When Cl₈Cs₆Mg [Fm3̄m, cubic] is calculated with r²SCAN+rVV10, the conduction-band density-of-states effective mass is 0.57 m0, the conduction band effective density of states Nc at 300 K is 1.1e+19 cm^-3, the energy separation to the next conduction band is 1.18 eV, the effective hole mass is 3.1 m0, the valence-band density-of-states effective mass is 10 m0 and the effective density of states at the valence band edge at 300 K is 8.4e+20 cm^-3.
We ran r2SCAN on Zr3O3N2 [Cmc21] and found that its conduction-band density-of-states effective mass is 3.7 m0, its conduction band effective density of states Nc at 300 K is 1.8e+20 cm^-3, its energy separation to the next conduction band is 0.00 eV, its effective hole mass is 2.3 m0, its valence-band density-of-states effective mass is 4.8 m0 and its effective density of states at the valence band edge at 300 K is 2.6e+20 cm^-3.